Simulation summary

According to r²SCAN with HSE06 band edges, an O vacancy in strontium aluminate (space group No. 173) (6c (0.09, 0.37, 0.51)) (remark: further charges may be stable) has a zero-phonon line (ZPL) for hole capture at q = 0 of 3.38 eV, a d_FC (hole capture, initial charge state 0) of 1.51 eV, a mean phonon energy E_ph for capture of a hole by the 0 charge state of 66 meV, a HR factor S, lower limit (h⁺ capture, charge state 0) of 23.0, a ΔE_b (classical, nonradiative hole capture, q = 0) of 0.58 eV and a PL band maximum ħω_max for radiative capture of a VBM hole in charge state 0 of 1.88 eV.